palladium platinum antimonide (Pd5PtSb2) [Pbam, No. 55] / DFT (r2SCAN) / ⟨q_Bader⟩(Pd) -0.17 e / ⟨q_Bader⟩(Pt) -0.51 e / ⟨q_Bader⟩(Sb) 0.69 e
scandium cobalt germanide (ScCoGe) [P-62m, No. 189] / DFT (r2SCAN) / Curie–Weiss temperature -199 K
Nb-Fe-Al compound NbFe5Al4 [P4/mmm, No. 123] / DFT (r2SCAN) / mean atoms-in-molecules (AIM) basin volume for Nb 13.8 Å^3 / mean atoms-in-molecules (AIM) basin volume for Fe 17.0 Å^3 / mean atoms-in-molecules (AIM) basin volume for Al 7.5 Å^3
rubidium zinc hydride (Rb3ZnH5) [I4/mcm, No. 140] / hybrid DFT (HSE06) / calculated smallest direct band-gap energy E_g,dir 4.39 eV / calculated band gap with SOC 4.32 eV
RbCdSbCl6 [P312, No. 149] / MACE-MPA-0 (machine-learned potential) / second-order elastic constant C44 4.21 GPa / Poisson's ratio (Hill) 0.328 / v_L (polycrystal) 2.494 km/s / isotropic aggregate V_S 1.263 km/s / Debye temperature (elastic) 128.9 K
RbBa2SbO [P4/mmm, No. 123] / MACE-MPA-0 (machine-learned potential) / frequency of the lowest Γ-point optical mode (negative values denote imaginary frequencies) -51.31 1/cm
CaTi4(AsO4)6 [R-3, No. 148] / DFT (r2SCAN) / electron effective mass m_n* (density of states) 13 m₀ / N_C (300 K) 1.2e+21 cm⁻³ / gap to the next-higher conduction band 0.00 eV / hole effective mass m_p* 23 m₀ / DOS effective mass m*_DOS (holes) 24 m₀ / valence-band effective DOS at 300 K 3e+21 cm⁻³
beta-Si3N4, O–Si defect pair (O_{N}–Si_{N}) / hybrid DFT (HSE06) (remark: shallow levels aren't counted) / highest thermodynamically stable charge state 2 e
Sc2P3N7 [P-421m] / DFT (r2SCAN) / m_h (∥ ab) 2.2 m₀ / m_h* (∥ c) 1.3 m₀
B2 ScSb / DFT (r2SCAN) / Im ε_inter at ħω = 3 eV 16 / Im ε_inter at ħω = 5 eV 11
Zn2Al3 [P-3m1], neutral B interstitial, 35-atom cell / hybrid DFT (HSE06) / average DOS within approximately ±0.4 eV of the Fermi level 0.284 states/eV per atom
Ba6Zn7F26 [C2/m] / DFT (r2SCAN) / E above hull 0.0 meV/atom / crystal binding energy relative to isolated atoms 4.51 eV per atom / crystal density 5.36 g/cm^3